Mo$_{2}$C(101)/CaAgAs(0001) interface / r²SCAN+rVV10 (remark: this method failed a lab check: work of separation) / ideal work of separation: 2.74 J/m²
AgCd$_{2}$AlTe$_{4}$ (space group I$\bar{4}$2m, no. 121), Mg interstitial defect / r²SCAN+rVV10, against HSE06's band edges / depth of the donor charge transition level from the CBM: 0.02 eV / distance of the deepest charge transition level from the closer band edge: 0.07 eV